Simulation summary

According to r2SCAN, NbCo4Be2Si2 (space group I4/mmm, no. 139) has a unit cell volume (Z = 4) of 378.4 Å³ and a volume per atom of 10.51 Å³.
At the r2SCAN+D3(BJ) level, MgZnPb2Br8 (space group C2/m, no. 12) shows a unit cell volume of 734.3 Å³ and a number of formula units Z of 2.
At the r2SCAN level, TaIr (space group Cmmm, no. 65) shows a unit cell volume (Z = 4) of 127.7 Å³.
According to r2SCAN, Mg2Ga2Al (space group I4/mmm, no. 139) has a unit cell volume of 184.9 Å³ and a number of formula units Z of 2.
At the MS2 level, Rb2PtC2 (space group P-3m1, no. 164) shows a unit cell volume of 132.2 Å³ and a number of formula units Z of 1.
At the r2SCAN level, TlCu4S3 (space group P4/mmm, no. 123) shows a unit cell volume (8 atoms) of 140.1 Å³.
At the PBEsol level, Ac2HgCdGa6 (space group P-4m2, no. 115) shows a unit cell volume of 219.7 Å³ and a number of formula units Z of 1.
At the LDA level, IGZO (InGaZnO4) (space group Imma, no. 74) shows a unit cell volume of 317.1 Å³ and a number of atoms in the cell of 28.
At the HSEsol level, CsNa3TiS4 (space group P-43m) shows a unit cell volume of 297.8 Å³ and a number of atoms in the cell of 9.
At the r2SCAN level, Ga2Si (space group Pmma, no. 51) shows a unit cell volume of 1462 Å³, a number of atoms in the cell of 78 and a volume per atom of 18.74 Å³.
At the PET-OMat-S+D3(BJ) (machine-learned potential) level, c-boron nitride shows a unit cell volume of 46.80 Å³, a number of formula units Z of 4 and a volume per atom of 5.850 Å³.
According to r2SCAN, CaYRh2 (space group Fm-3m, no. 225) has a unit cell volume of 313.6 Å³, a number of atoms in the cell of 16 and a volume per atom of 19.60 Å³.
According to r2SCAN, Ca2LuAgTe4 (space group P2/m) has a unit cell volume (8 atoms) of 243.1 Å³ and a volume per atom of 30.39 Å³.
According to LDA, In3P2As (space group P3m1, no. 156) has a unit cell volume (Z = 1) of 153.3 Å³.
At the SevenNet-0 (machine-learned potential) level, Y2B2O4SeS (space group Cm, no. 8) shows a unit cell volume (20 atoms) of 389.9 Å³.
According to r2SCAN, LaNi (space group Cmcm) has a unit cell volume (Z = 4) of 181.8 Å³.
At the SevenNet-l3i5 (machine-learned potential) level, MnPd (space group P4/mmm, no. 123) (remark: not the ground state) shows a unit cell volume (Z = 1) of 30.57 Å³.
According to PET-OMat-S (machine-learned potential), VRu4Si3 (space group P4/mmm, no. 123) has a unit cell volume (Z = 1) of 102.9 Å³ and a volume per atom of 12.86 Å³.
At the PBE level, Cr2Os (space group Fd-3m, no. 227) shows a unit cell volume of 296.6 Å³, a number of formula units Z of 8 and a volume per atom of 12.36 Å³.
According to MACE-MPA-0 (machine-learned potential), zinc aluminum selenide (ZnAl2Se4) (space group I-4, no. 82) has a unit cell volume of 348.7 Å³ and a number of atoms in the cell of 14.
According to r2SCAN+U+rVV10, WNF3 (space group Imm2) has a unit cell volume of 130.0 Å³ and a number of atoms in the cell of 10.
At the MACE-MPA-0+D3(BJ) (machine-learned potential) level, BaPbHf2O6 (space group Cm, no. 8) shows a unit cell volume (20 atoms) of 290.2 Å³.
At the r2SCAN+D3(BJ) level, Sc6Zn5Si (space group Cmmm, no. 65) shows a unit cell volume of 428.7 Å³ and a number of atoms in the cell of 24.
At the PBEsol level, Ti2Pd5Cu (space group I4/mmm, no. 139) shows a unit cell volume (Z = 2) of 227.0 Å³.